Simulation summary

[EAM (force field)] PdAg6 (R-3m): unit cell volume (hexagonal axes) = 361.0 Å³, number of atoms in the cell = 21
[r²SCAN+U] NiTeO₄ (Pnc2): unit cell volume = 130.0 Å³, number of atoms in the cell = 12
[MACE-MPA-0 (a learned potential that was trained on PBE), at its own relaxed structure and not DFT's] C15 HoIr₂: unit cell volume (24 atoms) = 432.2 Å³
[EAM (force field)] PtAu (Cmmm): unit cell volume (Z = 2) = 65.25 Å³, volume per atom = 16.31 Å³